Computed values

cubic LaSn₃(110)/cubic KBr(100) Schottky contact, lattice match 2 by r²SCAN+rVV10 with HSE06 band edges (remark: this method failed a lab check: a barrier's change between two metals on one substrate) => Schottky barrier Φ_n 1.22 eV, Schottky barrier Φ_p 4.29 eV
FrLiHgS2 (space group I-4m2), +2.25% shear strain between [110] and [001] by r²SCAN+D3(BJ) (remark: without LO-TO splitting) => highest phonon wavenumber at q = 0 (without LO–TO splitting) 307 cm^-1